CCa2Mn2Si2 (I4/mmm, tetragonal) by r²SCAN + SOC => carbon orbital moment m_orb for S ∥ a 0.001 Bohr magnetons
Ti5VSb2 (P-4m2) by r²SCAN + SOC => orbital moment μL of V for spins parallel to the c axis -0.016 Bohr magnetons, vanadium orbital moment m_orb for S ∥ a -0.021 Bohr magnetons
BCrFe (Ima2, orthorhombic) by r²SCAN + SOC => Fe orbital moment for magnetization along the b axis 0.031 Bohr magnetons
CoNiVZn (F-43m, cubic) by r²SCAN + SOC => vanadium orbital moment m_orb for S ∥ a 0.010 Bohr magnetons, cobalt orbital moment m_orb for S ∥ a 0.034 Bohr magnetons, nickel orbital moment m_orb for S ∥ a 0.019 Bohr magnetons
Co2PtY3 (P4/mmm, tetragonal) by r²SCAN + SOC => orbital moment μL of Pt for spins parallel to the c axis -0.007 Bohr magnetons, orbital moment μL of Co for spins parallel to the c axis 0.051 Bohr magnetons, cobalt orbital moment m_orb for S ∥ a 0.055 Bohr magnetons
CrOSe (C2/m, monoclinic) by r²SCAN + SOC => Cr orbital moment for magnetization along the b axis -0.024 Bohr magnetons, Se orbital moment for magnetization along the b axis 0.003 Bohr magnetons
TlNi2S2 (I4/mmm) by r²SCAN + SOC => orbital moment μL of Ni for spins parallel to the c axis 0.093 Bohr magnetons, orbital moment μL of S for spins parallel to the c axis -0.005 Bohr magnetons, nickel orbital moment m_orb for S ∥ a 0.052 Bohr magnetons, sulfur orbital moment m_orb for S ∥ a -0.001 Bohr magnetons
Ti3CoZn2 (P4/mmm) by r²SCAN + SOC => orbital moment μL of Co for spins parallel to the c axis 0.037 Bohr magnetons, cobalt orbital moment m_orb for S ∥ a 0.041 Bohr magnetons
GeMn3Sn2 (P6/mmm, hexagonal) by r²SCAN + SOC => orbital moment μL of Sn for spins parallel to the c axis -0.003 Bohr magnetons, orbital moment μL of Ge for spins parallel to the c axis 0.001 Bohr magnetons, tin orbital moment m_orb for S ∥ a -0.002 Bohr magnetons, germanium orbital moment m_orb for S ∥ a -0.003 Bohr magnetons
FePd (P4/nmm, tetragonal) by r²SCAN + SOC => palladium orbital moment m_orb for S ∥ a 0.031 Bohr magnetons
Ga2MnNiPt2Ti2 (P-4m2, tetragonal) by r²SCAN + SOC => orbital moment μL of Ga for spins parallel to the c axis 0.002 Bohr magnetons
Fe2O13Ru2Sr8 (C2/m, monoclinic) by r²SCAN + SOC => Fe orbital moment for magnetization along the b axis 0.018 Bohr magnetons, Ru orbital moment for magnetization along the b axis 0.111 Bohr magnetons, orbital moment μL of Fe for spins parallel to [1 0 −0.82] 0.016 Bohr magnetons, orbital moment μL of Ru for spins parallel to [1 0 −0.82] 0.016 Bohr magnetons
CrS3V (P2_1/m, monoclinic) by r²SCAN + SOC => V orbital moment for magnetization along the b axis -0.019 Bohr magnetons
Hf2Fe2Al (Cmmm) by r²SCAN + SOC => orbital moment μL of Fe for spins parallel to the c axis 0.048 Bohr magnetons, iron orbital moment m_orb for S ∥ a 0.048 Bohr magnetons
C2CuGaMn4 (P-6m2, hexagonal) by r²SCAN + SOC => orbital moment μL of Cu for spins parallel to the c axis 0.013 Bohr magnetons, copper orbital moment m_orb for S ∥ a 0.013 Bohr magnetons
La3Fe4Si4 (I-43m) by r²SCAN + SOC => lanthanum orbital moment m_orb for S ∥ a -0.002 Bohr magnetons, iron orbital moment m_orb for S ∥ a 0.068 Bohr magnetons
MgMnO6V2 (C2/c, monoclinic) by r²SCAN + SOC => V orbital moment for magnetization along the b axis -0.014 Bohr magnetons
AlFePt2 (I4/mmm, tetragonal) by r²SCAN + SOC => platinum orbital moment m_orb for S ∥ a 0.029 Bohr magnetons
VOF (Pnma) by r²SCAN + SOC => V orbital moment for magnetization along the b axis -0.030 Bohr magnetons, vanadium orbital moment m_orb for S ∥ a -0.032 Bohr magnetons
CaNi9Y2 (R-3m, rhombohedral) by r²SCAN + SOC => orbital moment μL of Y for spins parallel to the c axis -0.002 Bohr magnetons, yttrium orbital moment m_orb for S ∥ a -0.002 Bohr magnetons
CoSb4SnTi10 (I422, tetragonal) by r²SCAN + SOC => orbital moment μL of Co for spins parallel to the c axis 0.066 Bohr magnetons, cobalt orbital moment m_orb for S ∥ a 0.067 Bohr magnetons
Co2AgZn9 (P4/mmm) by r²SCAN + SOC => orbital moment μL of Co for spins parallel to the c axis 0.077 Bohr magnetons, orbital moment μL of Ag for spins parallel to the c axis 0.001 Bohr magnetons, cobalt orbital moment m_orb for S ∥ a 0.072 Bohr magnetons, silver orbital moment m_orb for S ∥ a 0.003 Bohr magnetons
AgCo2F12 (P-1, triclinic) by r²SCAN + SOC => orbital moment μL of Ag for spins parallel to [0.02 0.97 1] 0.048 Bohr magnetons, orbital moment μL of Co for spins parallel to [0.02 0.97 1] 0.029 Bohr magnetons, orbital moment μL of Ag for spins parallel to [−0.26 1 −0.41] 0.038 Bohr magnetons, orbital moment μL of Co for spins parallel to [−0.26 1 −0.41] 0.030 Bohr magnetons
Ca2MnN2 (C2/m) by r²SCAN + SOC => Mn orbital moment for magnetization along the b axis -0.015 Bohr magnetons